Cu1 Ru1 Ti2 [P4mm] | DFT (r2SCAN) | bulk resistivity × MFP, basal plane: 11.15 10⁻¹⁶ Ω m² | (ρλ)_c: 8.802 10⁻¹⁶ Ω m²
Rh1 Ru1 [P-3m1] | DFT (PBEsol) | bulk resistivity × MFP, basal plane: 4.437 10⁻¹⁶ Ω m² | (ρλ)_c: 6.531 10⁻¹⁶ Ω m²
cubic NbC, -1.6% biaxial strain parallel to (001) | DFT (PBEsol) | bulk resistivity × MFP, basal plane: 6.927 10⁻¹⁶ Ω m² | (ρλ)_c: 7.080 10⁻¹⁶ Ω m² | E(ε) − E(0): 14.22 meV per atom | average in-plane normal stress (+ tensile, − compressive): -13.62 GPa
delta′-NbN [P63/mmc], +2.4% biaxial strain in the (0001) plane, other dimensions held | DFT (PBEsol) | bulk resistivity × MFP, basal plane: 22.78 10⁻¹⁶ Ω m² | (ρλ)_c: 15.04 10⁻¹⁶ Ω m² | E(ε) − E(0): 29.87 meV per atom | average in-plane normal stress (+ tensile, − compressive): 17.99 GPa
fluorite-type NbH2 [Fm-3m], uniaxial strain ε = -2.4% along [001] | DFT (r2SCAN) | bulk resistivity × MFP, basal plane: 7.645 10⁻¹⁶ Ω m² | (ρλ)_c: 9.325 10⁻¹⁶ Ω m² | E(ε) − E(0): 2.794 meV per atom | uniaxial stress (+ tensile, − compressive): -4.714 GPa
C2 Hf1 Nb1 [P-3m1] | DFT (r2SCAN) | bulk resistivity × MFP, basal plane: 12.23 10⁻¹⁶ Ω m² | (ρλ)_c: 16.77 10⁻¹⁶ Ω m²
C3 Mo1 W2 [P-6m2] | DFT (r2SCAN) | bulk resistivity × MFP, basal plane: 20.91 10⁻¹⁶ Ω m² | (ρλ)_c: 27.94 10⁻¹⁶ Ω m² | Poisson's ratio (Hill): 0.212 | polycrystalline longitudinal sound velocity: 7.555 km/s | polycrystalline shear wave velocity: 4.566 km/s | Debye temperature from elastic wave velocities: 688.6 K
N2 Ta1 Ti1 [P-3m1] | DFT (r2SCAN) | bulk resistivity × MFP, basal plane: 8.066 10⁻¹⁶ Ω m² | (ρλ)_c: 15.17 10⁻¹⁶ Ω m²
Mo1 N1 Ti1 [R3m], using the TiMoC cell parameters | DFT (PBEsol) | bulk resistivity × MFP, basal plane: 11.82 10⁻¹⁶ Ω m² | (ρλ)_c: 12.59 10⁻¹⁶ Ω m²
B2 Si1 Ta1 [R-3m] | DFT (r2SCAN) | bulk resistivity × MFP, basal plane: 7.980 10⁻¹⁶ Ω m² | (ρλ)_c: 6.440 10⁻¹⁶ Ω m²
B2 TiRu [Pm-3m], +1% biaxial strain parallel to (001) | PBE+rVV10L | bulk resistivity × MFP, basal plane: 15.54 10⁻¹⁶ Ω m² | (ρλ)_c: 15.31 10⁻¹⁶ Ω m² | E(ε) − E(0): 3.991 meV per atom | average in-plane normal stress (+ tensile, − compressive): 4.474 GPa
α-Ti [P63/mmc], -1.2% biaxial strain parallel to (0001) | DFT-LDA | bulk resistivity × MFP, basal plane: 12.94 10⁻¹⁶ Ω m² | (ρλ)_c: 9.460 10⁻¹⁶ Ω m²
B2 MgAu [Pm-3m], -0.8% uniaxial strain along [001] | DFT (PBEsol) | bulk resistivity × MFP, basal plane: 8.730 10⁻¹⁶ Ω m² | (ρλ)_c: 8.761 10⁻¹⁶ Ω m² | E(ε) − E(0): -0.230 meV per atom | uniaxial stress (+ tensile, − compressive): 0.274 GPa
C1 Mo1 W1 [P3m1], using the HfMoC cell parameters | DFT (r2SCAN) | bulk resistivity × MFP, basal plane: 9.468 10⁻¹⁶ Ω m² | (ρλ)_c: 6.439 10⁻¹⁶ Ω m²
B1 C1 Nb1 V1 [P3m1] | DFT (r2SCAN) | bulk resistivity × MFP, basal plane: 8.014 10⁻¹⁶ Ω m² | (ρλ)_c: 7.734 10⁻¹⁶ Ω m²
C3 Hf1 V1 W1 [P3m1] | DFT (PBEsol) | bulk resistivity × MFP, basal plane: 9.950 10⁻¹⁶ Ω m² | (ρλ)_c: 13.51 10⁻¹⁶ Ω m² | Poisson's ratio (Hill): 0.241 | polycrystalline longitudinal sound velocity: 6.913 km/s | polycrystalline shear wave velocity: 4.037 km/s | Debye temperature from elastic wave velocities: 611.8 K
Cu3Au-type PtCu3, +2.4% [001] uniaxial strain, lateral dimensions fixed | DFT (PBEsol) | bulk resistivity × MFP, basal plane: 8.508 10⁻¹⁶ Ω m² | (ρλ)_c: 9.162 10⁻¹⁶ Ω m² | E(ε) − E(0): 5.118 meV per atom | uniaxial stress (+ tensile, − compressive): 5.528 GPa
Ta [Im-3m], +2% biaxial strain in the (001) plane | DFT (PBE) | bulk resistivity × MFP, basal plane: 4.557 10⁻¹⁶ Ω m² | (ρλ)_c: 4.060 10⁻¹⁶ Ω m² | E(ε) − E(0): 9.696 meV per atom | average in-plane normal stress (+ tensile, − compressive): 4.074 GPa
ordered AlSb0.5P0.5 [R-3m] | RPBE | bulk resistivity × MFP, basal plane: 10.08 10⁻¹⁶ Ω m² | (ρλ)_c: 14.79 10⁻¹⁶ Ω m²
NiAs-type SnCu [P63/mmc] | DFT (PBEsol) | bulk resistivity × MFP, basal plane: 8.509 10⁻¹⁶ Ω m² | (ρλ)_c: 10.03 10⁻¹⁶ Ω m²